r²SCAN+rVV10 run on MnInAlSe4 (I-4) finished: bulk elastic modulus = 37 GPa
r²SCAN with HSE06 band edges run on SrP3 (C2/m), oxygen incorporated on the phosphorus sublattice (O_P), site 8j at 0.15 0.25 0.99 (remark: further charges may be stable) finished: E_ZPL (electron capture, initial charge +1) = 0.73 eV
r²SCAN shifted to the HSE06 gap run on Rb2NbO3F (I4mm) finished: E_onset (direct absorption, α = 1/μm) = 3.88 eV, theoretical absorption onset relative to the band gap = 0.90 eV, E_onset (direct absorption, α = 10/μm) = 4.70 eV, direct absorption coefficient at 589 nm = 0.00 per μm, theoretical maximum power conversion efficiency of a 0.5 μm thick solar cell from direct absorption = 0.1 %
r2SCAN run on platinous sulfide (PtS) (P42/mmc) finished: electron effective mass for density of states calculations = 1.1 m₀, effective DOS Nc (T = 300 K) = 2.9e+19 cm⁻³, energy offset of the second conduction band from the first = 0.91 eV, valence-band hole effective mass = 0.83 m₀, mdh* = 3.2 m₀, valence band effective density of states Nv at 300 K = 1.4e+20 cm⁻³
r2SCAN run on MoCr22C6 (Fm-3m) finished: Mo 4d PDOS at EF (states/eV/Mo atom) = 0.93, Cr 3d PDOS at EF (states/eV/Cr atom) = 0.68, C 2p PDOS at EF (states/eV/C atom) = 0.083
r2SCAN run on NiAs-type BaO (P63/mmc) (remark: doubtful: two programs disagree under PBEsol) finished: isotropically averaged linear thermal expansion coefficient (TEC) at 300 K = 15.05 10⁻⁶/K [experimental value: BaO (B1, Fm-3m): linear thermal expansion coefficient = 17.8 10⁻⁶/K (293 to 1148 K)]
r2SCAN run on Sr2Cu4As3P (P-4m2) finished: unscreened Drude plasma energy = 4.52 eV, smallest principal value of unscreened ħω_p = 2.36 eV, energy of the lowest-lying plasmon = 14.90 eV, absorptance averaged over the solar spectrum in the opaque limit = 49 %, light transmittance τv of a 10 nm layer = 60 %, width of the photon-energy range with hyperbolic dispersion = 0.26 eV
HSE06 run on Si(111)/PtSi(110) heterointerface with Se atoms occupying Si sites, 1.3×10¹⁴ per cm² (remark: an idealized interface; the same calculation in r2SCAN failed its lab check) finished: energy with respect to the main interfacial site when replacing Si in the silicon interior = 2.02 eV, substitutional impurity energy in the third atomic plane of silicon, referenced to the principal interface site = 1.28 eV, relative energy when substituting for Si in the first PtSi atomic layer (main interface site = 0) = 0.00 eV, energy at the Si site in bulk PtSi relative to the main interface site = 2.52 eV
HSE06 run on Na2S7 (Pbcn) finished: E_form = -0.41 eV/atom
r2SCAN run on Ba4SrF10 (I4/m) finished: maximum phonon wavenumber = 349 cm-1, highest LO phonon frequency at Γ = 349 cm-1, ⟨ωph⟩ = 187 cm-1, equivalent Debye temperature for the first phonon frequency moment = 359 K, maximum phonon gap width Δω_max = 34 cm-1, ZPVE = 34.8 meV per atom
r²SCAN+rVV10 run on C32H24N2O2 (P-1) finished: N 2p electron count per atom (filled states) = 3.1, occupied N 2p band center relative to the valence band maximum = -5.80 eV
r2SCAN run on Ca4Pt (I41/amd) finished: Pt 5d electron count per atom (filled states) = 9.6, normalized first moment of the occupied Pt 5d projected density of states about EF = -3.31 eV
r2SCAN run on Cs3Ge2BO7 (C2/c) finished: mean Bader effective charge QB of Cs = 0.87 e, mean Bader effective charge QB of Ge = 2.43 e, mean Bader effective charge QB of B = 2.44 e, mean Bader effective charge QB of O = -1.41 e
r2SCAN run on L21 Ni2MnGa finished: Re(ε) at 633 nm = 2.7, imaginary permittivity ε″ at 633 nm = 13
r2SCAN run on Zr2Cu2Al (Cmmm) finished: ε2^inter(0.5 eV) = 91, ε2^inter(0.75 eV) = 47, ε2^inter(1 eV) = 36, ε2^inter(1.25 eV) = 27, ε2^inter(1.5 eV) = 25, ε2^inter(2 eV) = 17
r²SCAN+U run on MgMn2WO6 (P21/c) finished: root-mean-square displacement of Mg along one axis at 0 K = 0.049 Å, root-mean-square displacement of Mn along one axis at 0 K = 0.048 Å, root-mean-square displacement of W along one axis at 0 K = 0.028 Å, root-mean-square displacement of O along one axis at 0 K = 0.057 Å
r2SCAN run on CsLiZrS3 (Cmcm) finished: bulk elastic modulus = 38 GPa
N12 run on YTiAl4 (F-43m) finished: min. optical phonon freq. at Γ (imag. as negative) = 181.3 cm-1
r2SCAN run on ScTaSi2O8 (I-4m2) (remark: without LO-TO splitting) finished: top zone-centre optical mode = 1049 cm-1
r²SCAN+SOC run on AuP (Imma), electrons (remark: The undoped crystal's own electrons and holes change the coefficient by 10 μV/K or more up to 10¹⁸ per cm³ at 900 K, and the second set's often at heavier doping and lower temperature too. Those values hang on the gap, and on giving electrons and holes the same relaxation time. r2SCAN usually makes a gap too narrow. HSE06 gives these bands a gap of 1.19 eV) finished: thermopower at 600 K for a doping level of 1e+18 cm⁻³ = -464 uV/K, thermopower at 600 K for a doping level of 1e+19 cm⁻³ = -272 uV/K, thermopower at 600 K for a doping level of 1e+20 cm⁻³ = -116 uV/K
r2SCAN run on LuIrH3 (Cmcm) finished: Re(ε) at 633 nm = 6.7, imaginary permittivity ε″ at 633 nm = 2.5
r2SCAN run on spinel CuCrTiS4 (Imma) finished: B/G ratio = 2.27, longitudinal wave velocity = 6.24 km s⁻¹, transverse wave speed cT = 3.29 km s⁻¹, average sound velocity = 3.67 km s⁻¹, θ_Debye = 421 K, minimum lattice contribution to the thermal conductivity = 1.1 W/(m·K)
r²SCAN+rVV10 run on RbNaZrCl6 (P-31c) finished: shortest Zr–Cl distance = 2.48 Å, shortest Na–Cl distance = 2.76 Å, shortest Rb–Cl distance = 3.23 Å
r²SCAN+rVV10 run on ScInSnF6 (P3m1) finished: shortest Sc–F distance = 1.97 Å, shortest Sn–F distance = 2.14 Å, shortest In–F distance = 2.41 Å
HSE06 run on BiGaAlSe4 (P4/nnc) finished: theoretical direct band gap = 2.92 eV, bandgap calculated with spin–orbit coupling (SOC) = 2.01 eV, theoretical min. direct gap (incl. SOC) = 2.23 eV
r²SCAN+rVV10 shifted to the HSE06 gap run on GaSe2 (P-1) finished: refractive index n at 22° from [100] (λ = 589 nm) = 2.57, refractive index at 589 nm approximately along c* = 2.77, n (λ = 589 nm, E at 20° to b) = 3.03
PBEsol run on MgInSiN3 (Cc) finished: crystal density = 4.797 g/cm3, average distance from each atom to its closest neighbor = 1.859 Å, a-axis length = 9.884 Å, unit cell dimension b = 5.713 Å, cell parameter along the c axis = 5.131 Å, interaxial angle β in the conventional cell = 90.18 degrees
r²SCAN+SOC run on SrMo2O4(AsO4)2 (P21/c), positive charge carriers (holes) (remark: The holes are so heavy that they may hop rather than move in bands, which the calculation assumes) finished: thermopower at 900 K for a doping level of 1e+18 cm⁻³ = 836 uV/K, thermopower at 900 K for a doping level of 1e+19 cm⁻³ = 637 uV/K, thermopower at 900 K for a doping level of 1e+20 cm⁻³ = 439 uV/K, thermopower at 900 K for a doping level of 1e+21 cm⁻³ = 241 uV/K
r2SCAN run on ZnIn2HfO6 (R3) finished: crystal density = 7.772 g/cm3, average distance from each atom to its closest neighbor = 2.049 Å, a-axis length = 5.403 Å, cell parameter along the c axis = 14.44 Å, Hf-site bond length averaged over the 6 nearest neighbours = 2.102 Å
r2SCAN run on Sc2InGe2 (P4/mbm) finished: ρλ figure of merit along the worst transport axis = 19.4 ×10⁻¹⁶ Ω m²
r2SCAN run on WNi5Pt6 (Immm) finished: E_form = -0.19 eV/atom
HSE06 run on melt-quenched amorphous La20Al20O60 (at.%), germanium incorporated on the aluminum site (Ge_Al), mean over sites (remark: this method failed its lab check; a learned potential made the glass) finished: effective Hubbard correlation energy U of the defect in the 0 charge state = -1.65 eV